Computed values

alpha-quartz silica, H at an interstitial site complexed with a substitutional S impurity at the O site | DFT-HSE06 | metastable transition level above valence band (+1/0) 5.83 eV | metastable transition level below conduction band (+1/0) 1.95 eV | metastable transition level above valence band (0/-1) 4.22 eV | metastable transition level below conduction band (0/-1) 3.56 eV
beta-gallium(III) oxide, vacant O site complexed with a substitutional C impurity at the O site | DFT-HSE06 | metastable transition level above valence band (+3/+2) 1.14 eV | metastable transition level below conduction band (+3/+2) 3.04 eV | metastable transition level above valence band (+2/+1) 2.97 eV | metastable transition level below conduction band (+2/+1) 1.22 eV | metastable transition level above valence band (+1/0) 2.61 eV | metastable transition level below conduction band (+1/0) 1.57 eV
IGZO [P2/m], vacant Ga site complexed with a substitutional Sn impurity at the Ga site, an ordered alloy | DFT-r2SCAN (remark: the host may rearrange around Sn_Ga–v_Ga(+1)) | metastable transition level above valence band (+1/0) -0.14 eV
4H-SiC [P63mc], vacancy of C next to interstitial H | DFT-r2SCAN | metastable transition level above valence band (+3/+2) 0.40 eV | metastable transition level above valence band (+2/+1) 0.40 eV